Computed values

## Ti2NiRh (space group P4/mmm)
r2SCAN results
remark: metallic, and in good metals electrons carry most of the heat
longitudinal elastic wave velocity (vl): 5.63 km/s
transverse wave speed cT: 2.38 km/s
average elastic wave velocity vm: 2.70 km/s
θD: 333 K
minimum lattice contribution to the thermal conductivity: 0.99 W m⁻¹ K⁻¹